monoclinic MnIr2Ga4 in C2/m was studied in GGA-PBEsol (remark: another spin order may be lower), where its magnetic moment equals 3.18 μB/formula unit. Within HSE, orthorhombic Li2RuO3 in Immm (remark: another spin order may be lower) is found to have a total spin moment per formula unit of 2.00 μB. Within r²SCAN+U, triclinic MgMn2GaO6 in P1 is found to have a total magnetic moment of 7.0 μB/formula unit. Within r²SCAN+rVV10, CaHgO2 in R-3m is found to have a net magnetic moment of 0.00 μB/formula unit.